r2SCAN+rVV10 with HSE06 band edges run on Sb4Se3S3 [P21/m], S vacancy, site 2e at 0.06 0.25 0.88, in the growth that favours it most (remark: further charges may be stable) finished: defect formation energy ΔHD,q (q = +2, EF = EV) = -0.90 eV, defect formation energy ΔHD,q (q = +1, EF = EV) = 0.23 eV, defect formation energy ΔHD,q (q = 0, EF = EV) = 1.28 eV, defect formation energy ΔHD,q (q = -1, EF = EV) = 2.37 eV, defect formation energy ΔHD,q (q = -2, EF = EV) = 3.43 eV
r²SCAN run on LiTl(CO3)2 [R-3] finished: Tl 6s orbital occupancy per atom = 0.8, normalized first moment of the occupied Tl 6s projected density of states about the VBM = -5.95 eV, Tl 6p orbital occupancy per atom = 0.8, normalized first moment of the occupied Tl 6p projected density of states about the VBM = -4.96 eV, C 2p orbital occupancy per atom = 1.4, normalized first moment of the occupied C 2p projected density of states about the VBM = -5.98 eV
r²SCAN run on langasite-type La3Ga5SnO14, self-localized electron (remark: By its imaginary polar vibration the perfect crystal would distort at 0 K, and these numbers are for the undistorted form) finished: stabilisation energy of the self-trapped state = 0.01 eV, energy level below the conduction band minimum = 1.36 eV, lattice deformation energy = 1.35 eV
r2SCANh run on K2CdSiTe2Se2 [Fmm2] finished: formation energy from the elements = -0.92 eV atom⁻¹
r2SCAN+rVV10 run on HgBHS [R3m] finished: calculated band gap = 0.06 eV
r²SCAN run on Dy3Co6Sn5 [Immm] finished: maximum atomic-sphere spin moment excluding 4f moments = 1.89 Bohr magnetons, energy of the lowest competing magnetic order relative to the lowest altermagnetic order = -101 meV per magnetic atom
GGA-PBEsol run on Pb3Hf2O7 [I4/mmm] finished: lowest optical phonon frequency at Γ (imaginary shown as negative) = -102.9 1/cm, mean high-frequency relative permittivity = 7.057, static refractive index n(0) averaged over directions = 2.656, signed birefringence (nε − nω) = 0.002
r2SCAN with HSE06 band edges run on YBi(PO4)2 [I-4m2], Pb(Bi), in the growth that favours it most finished: defect formation energy ΔHD,q (q = 0, EF = EV) = 1.49 eV, defect formation energy ΔHD,q (q = -1, EF = EV) = 2.97 eV
HSE03+SOC run on WMoAl2 [P4mm], (110) surface, 4.6 Å film (remark: doubtful: it includes the strain energy of another functional's geometry) finished: specific surface energy = 1.89 J/m2
MS1 run on GeSi2 [P-3m1], at 2 GPa finished: V/N = 20.4 Å3/atom
r2SCAN+rVV10 run on amorphous La2O3-HfO2-Al2O3 (27.6 mol% La2O3 and 21.6 mol% Al2O3, balance HfO2) (remark: a learned potential made the glass) finished: minimum thermal conductivity at 300 K (Cahill-Pohl model) = 0.85 W/(m·K), high-temperature limit of the Cahill-Pohl minimum thermal conductivity = 0.94 W/(m·K), longitudinal speed of sound = 4.81 km s⁻¹, transverse sound velocity = 2.48 km s⁻¹
r2SCAN+rVV10 run on Rb2Y2PaTe6 [C2/m] finished: electron density-of-states effective mass = 4.2 m0, conduction band effective density of states Nc at 300 K = 2.2e+20 cm⁻³, energy distance to the next-lowest conduction band with the same spin orientation = 0.00 eV, absolute energy difference between the majority- and minority-spin conduction band edges = 0.10 eV, hole density-of-states effective mass = 16 m0, VB effective density of states at 300 K = 1.5e+21 cm⁻³
r²SCAN run on Sr2Pt [Fm-3m] finished: Sr 4d partial density of states at the Fermi level per eV per Sr atom = 0.086, Pt 5d partial density of states at the Fermi level per eV per Pt atom = 0.017
GGA-PBEsol run on La6Mn2InGaS14 [P3], spins alternating (0001) planes finished: total magnetic moment per atom = 0.00 μB/atom
r2SCAN+rVV10 run on LaPdSb3 [Pbcm] finished: formation energy from the elements = -0.83 eV atom⁻¹
r2SCAN+U run on Na2NiPuO6 [P21/c] finished: μ_0M_s = 0.20 T
PET-MAD-S 1.6 (machine-learned potential) run on KHCl2 [R-3m] finished: elastic stiffness c44 = 0.49 GPa, polycrystalline Poisson's ratio ν (Hill average) = 0.434, longitudinal acoustic velocity (polycrystalline average) = 3.237 km s⁻¹, transverse wave speed cT in a polycrystalline solid = 1.105 km s⁻¹, elastic-constant Debye temperature TD = 119.6 K
r2SCAN + spin-orbit coupling run on YAlS3 [Pnma] finished: VB spin splitting = 0.00 meV, valence-band linear Rashba/Dresselhaus spin-splitting coefficient = 0.00 eV Å, CB spin splitting = 0.00 meV, linear spin-splitting coefficient of the conduction band = 0.00 eV Å
r2SCAN+U run on cobalt chromate (CoCrO4) [Cmcm] finished: energy above hull (E_hull) = 0.0 meV atom⁻¹, density = 4.07 g/cm3 [experimental value: CoCrO4 (phase not stated): density 4 g/cm³ (298 K)]
HSE06 + spin-orbit coupling run on GaSb0.625P0.375/CdSe0.25S0.75 heterojunction, (110) orientation, at the in-plane lattice constant of InP finished: valence band offset (GaSb0.625P0.375 relative to CdSe0.25S0.75) = 1.589 eV, calculated band gap Eg of GaSb0.625P0.375 = 0.940 eV, calculated band gap Eg of CdSe0.25S0.75 = 1.855 eV
r²SCAN run on TiCuAu2 [Pmmm] finished: Drude plasma frequency = 4.39 eV, rms electron group velocity at EF = 5.26 ×10⁵ m/s, resistivity–mean free path product (ρλ) = 13.9 ×10⁻¹⁶ Ω m², minimum plasma energy ħω_p = 3.44 eV, maximum plasma frequency = 5.28 eV, electrical resistivity times electron mean free path (ρ·λ) for transport along the best axis = 9.52 ×10⁻¹⁶ Ω m²
r²SCAN run on Mn3Cu4Ge2 [P-62m] (remark: metallic, and in good metals electrons carry most of the heat) finished: B/G = 2.07, longitudinal wave velocity = 4.95 km s⁻¹, shear sound velocity = 2.68 km s⁻¹, average acoustic velocity = 2.99 km s⁻¹, Debye temperature θD = 376 K, glass limit of κ_lat = 1.0 W/(m·K)
r2SCAN+rVV10 run on Ba3PtS2 [Immm] finished: maximum phonon frequency = 242 1/cm, ωLO,max at Γ = 242 1/cm, average phonon wavenumber = 112 1/cm, Debye characteristic temperature from the first moment of the phonon spectrum = 215 K, widest phononic band gap = 29 1/cm, zero-point energy (ZPE) = 20.8 meV atom⁻¹
r²SCAN run on Mg5TiIr6 [Immm] finished: ε″ (interband, 3 eV) = 14, ε″ (interband, 5 eV) = 7.0
PBE0 run on α-quartz silica, O(i)–C(Si) complex finished: binding energy (positive = bound) for C(Si) (q = 0) + O(i) (q = +1) -> (C(Si)–O(i)) (q = +1) = 1.78 eV, binding energy (positive = bound) for C(Si) (q = 0) + O(i) (q = 0) -> (C(Si)–O(i)) (q = 0) = 1.16 eV
HSE06 run on F-43m CdSe(100) on F-43m AlSb(100), fit 2 finished: valence band offset (CdSe relative to AlSb) = -0.90 eV
HISS run on Gd2VAsO8 [I-4m2], 1 + 1 superlattice (remark: doubtful) finished: orientationally averaged effective hole mass (harmonic average) = 4.154 m0
r²SCAN run on Ca4ScZn5 [P4/mmm], (110) surface, ending in Ca4ScZn5 over Ca4ScZn5 finished: mean in-plane tensile surface stress = 0.7 N/m
r²SCAN run on Ta2CoP [Amm2] finished: Bader partial charge averaged over Ta sites = 1.16 e, Bader partial charge averaged over Co sites = -0.85 e, Bader partial charge averaged over P sites = -1.48 e
r²SCAN run on CoPt [C2/m] finished: Co 3d orbital occupancy per atom = 7.6, normalized first moment of the occupied Co 3d projected density of states about EF = -2.80 eV, Pt 5d orbital occupancy per atom = 9.0, normalized first moment of the occupied Pt 5d projected density of states about EF = -3.95 eV
GGA-PBEsol run on TlLi2BiCl6 [R-3], at 2 GPa finished: electron effective mass m* = 0.65 m0
HSE06 run on LaMn3Ga4O12 [Im-3] finished: size of the largest magnetic moment inside any manganese atomic sphere = 3.36 Bohr magnetons